When Ir (111) in contact with rock salt-type ZrC (001) is calculated with r2SCAN+rVV10 (remark: this method failed its lab check), the interfacial work of separation is 3.48 J/m2, the adhesion energy Wad (capped at twice the metal's surface energy) is 3.48 J/m2 and the Young's contact angle is 79 deg.

When Ia-3 Gd2O3(110) on I-42d CuAlS2(110) is calculated with r2SCAN+rVV10, the interfacial work of separation is 1.83 J/m2, the shortest interfacial contact distance is 1.76 Å and the interface dipole (ID) is -3.41 eV.

We ran r2SCAN+rVV10 on Ag (001) in contact with C40-type TaSi2 (10−11) and found that its interfacial work of separation is 2.21 J/m2, its adhesion energy Wad (capped at twice the metal's surface energy) is 2.21 J/m2, its Young's contact angle is 45 deg and its interfacial separation is 1.64 Å.

When the hexagonal MnTe (0001)/rhombohedral Al2O3 (0001) interface is calculated with r2SCAN+rVV10, the interfacial work of separation is 0.326 J/m2, the shortest interfacial contact distance is 2.94 Å and the interface dipole (ID) is -1.21 eV.

When the orthorhombic RuB2 (100)/tetragonal MgH2 (100) interface, fit 2 is calculated with r2SCAN+rVV10 (remark: this method failed a lab check: work of separation), the interfacial work of separation is 2.29 J/m2.

We ran r2SCAN+rVV10 on the zinc-blende BN (110)/rhombohedral GeSb2Te4 (0001) interface and found that its interfacial work of separation is 0.36 J/m2, its shortest interfacial contact distance is 3.24 Å and its interface dipole (ID) is 0.28 eV.

When the cubic V3Sb (100)/C11b TaNi2 (001) interface is calculated with r2SCAN+rVV10, the interfacial work of separation is 4.13 J/m2, the shortest interfacial contact distance is 2.23 Å and the interfacial contact potential is -1.70 eV.

When the tetragonal BaZrN2 (001)/bixbyite-type Pr2O3 (100) interface is calculated with r2SCAN+rVV10, the interfacial work of separation is 1.40 J/m2, the shortest interfacial contact distance is 2.34 Å and the interface dipole (ID) is 0.979 eV.

We ran r2SCAN+rVV10 on the orthorhombic Cu3Sn (100)/cubic K2Se (111) interface (remark: this method failed a lab check: work of separation) and found that its interfacial work of separation is 0.427 J/m2.

We ran r2SCAN+rVV10 on the TiSi2 (111) (Fddd)/tetragonal NaMgAs (001) interface (remark: this method failed a lab check: work of separation) and found that its interfacial work of separation is 0.55 J/m2.

When the orthorhombic Ca2Ge (011)/tetragonal Cu2HgGeS4 (110) interface is calculated with r2SCAN+rVV10, the interfacial work of separation is 1.97 J/m2, the shortest interfacial contact distance is 2.34 Å and the interface dipole (ID) is -2.73 eV.

We ran r2SCAN+rVV10 on the cubic SiGe (110)/orthorhombic Ca3VN3 (001) interface and found that its interfacial work of separation is 1.87 J/m2, its shortest interfacial contact distance is 1.80 Å and its interface dipole (ID) is 2.20 eV.

When the antiferroelectric PbZrO3 (100)/rhombohedral NaInS2 (10-14) interface is calculated with r2SCAN+rVV10, the interfacial work of separation is 0.67 J/m2, the shortest interfacial contact distance is 2.20 Å and the interface dipole (ID) is -0.57 eV.

When Fm-3m Ir(111) on R-3c LaAlO3(0001), fit 3 is calculated with r2SCAN+rVV10 (remark: this method failed a lab check: work of separation), the interfacial work of separation is 0.997 J/m2.

We ran r2SCAN+rVV10 on Sb (0001) in contact with Ta-terminated TaN (0001) (tungsten carbide type) and found that its interfacial work of separation is 2.11 J/m2, its adhesion energy Wad (capped at twice the metal's surface energy) is 0.60 J/m2, its Young's contact angle is 0 deg and its interfacial separation is 2.41 Å.

We ran r2SCAN+rVV10 on P63mc AlN(11-20) on R-3c InBO3(10-11), fit 2 and found that its interfacial work of separation is 2.06 J/m2, its shortest interfacial contact distance is 1.59 Å and its interface dipole (ID) is 0.0543 eV.

We ran r2SCAN+rVV10 on the cubic LaAlO3 (110)/orthorhombic YFeO3 (100) interface and found that its interfacial work of separation is 3.15 J/m2, its shortest interfacial contact distance is 1.86 Å and its interface dipole (ID) is -0.0103 eV.

We ran r2SCAN+rVV10 on the cubic SrMg (110)/fcc Cu (110) interface, fit 2 and found that its interfacial work of separation is 2.24 J/m2, its shortest interfacial contact distance is 2.51 Å and its interfacial contact potential is -1.61 eV.

We ran r2SCAN+rVV10 on the tetragonal MoSi2 (001)/wurtzite-stannite Cu2CdSiSe4 (010) interface (remark: this method failed a lab check: work of separation) and found that its interfacial work of separation is 0.891 J/m2.

We ran r2SCAN+rVV10 on the B1 MgO (100)/orthorhombic Ba2PdF6 (100) interface, fit 2 and found that its interfacial work of separation is 0.560 J/m2, its shortest interfacial contact distance is 2.05 Å and its interface dipole (ID) is -0.00638 eV.

We ran r2SCAN+rVV10 on the D019 Ti3Al (10-10)/rhombohedral LiTaO3 (11-20) interface (remark: this method failed a lab check: work of separation) and found that its interfacial work of separation is 2.77 J/m2.

When the tetragonal YB4 (110)/hexagonal Zr (10-10) interface is calculated with r2SCAN+rVV10, the interfacial work of separation is 4.14 J/m2, the shortest interfacial contact distance is 2.35 Å and the interfacial contact potential is 0.91 eV.

We ran r2SCAN+rVV10 on the cubic RuAl (110)/B3 BeTe (110) interface (remark: this method failed a lab check: work of separation) and found that its interfacial work of separation is 1.72 J/m2.

We ran r2SCAN+rVV10 on the cubic ScSb (100)/monoclinic ZrO2 (111) interface (remark: this method failed a lab check: work of separation) and found that its interfacial work of separation is 0.96 J/m2.

When the orthorhombic LaFeO3 (100)/rhombohedral LaAlO3 (10-14) interface is calculated with r2SCAN+rVV10, the interfacial work of separation is 3.33 J/m2, the shortest interfacial contact distance is 1.87 Å and the interface dipole (ID) is 0.0503 eV.

When the cubic HfC (100)/orthorhombic SnS (100) interface is calculated with r2SCAN+rVV10 (remark: this method failed a lab check: work of separation), the interfacial work of separation is 0.611 J/m2.

When Fm-3m PbSe(110) on I-42d CuAlS2(110) is calculated with r2SCAN+rVV10, the interfacial work of separation is 0.647 J/m2, the shortest interfacial contact distance is 2.42 Å and the interface dipole (ID) is -1.23 eV.

When the cubic Xe (110)/orthorhombic ScAlN2 (110) [wurtzite (10-10)] interface is calculated with r2SCAN+rVV10, the interfacial work of separation is 0.208 J/m2, the shortest interfacial contact distance is 3.34 Å and the interface dipole (ID) is -0.395 eV.

When P-43n Ag3PO4(110) on Imma Zn2SnO4(010) [spinel (110)] is calculated with r2SCAN+rVV10, the interfacial work of separation is 1.63 J/m2, the shortest interfacial contact distance is 2.10 Å and the interface dipole (ID) is -0.22 eV.

When the tetragonal Ba2ZrO4 (001)/tetragonal CdSnP2 (100) interface is calculated with r2SCAN+rVV10, the interfacial work of separation is 0.542 J/m2, the shortest interfacial contact distance is 1.67 Å and the interface dipole (ID) is -3.56 eV.

We ran r2SCAN+rVV10 on the tetragonal Bi2O2Te (112)/hexagonal InN (10-10) interface and found that its interfacial work of separation is 1.49 J/m2 and its shortest interfacial contact distance is 2.28 Å.